r²SCAN predicts that Hf₃TiN in #221 has a conventional cell volume (Z = 1) of 87.54 Å³ and a volume per atom of 17.51 Å³.

EAM (force field) predicts that Co₂PdPtNi₈ in #12 has a conventional cell volume of 275.0 Å³, a number of formula units Z of 2 and a volume per atom of 11.46 Å³.

r²SCAN gives La₂SiO₄ in #7 a conventional cell volume of 915.0 Å³ and a number of atoms in the cell of 56.

r²SCAN gives In₅N₂Sb₃ in #44 a conventional cell volume of 471.3 Å³, a number of atoms in the cell of 20 and a volume per atom of 23.57 Å³.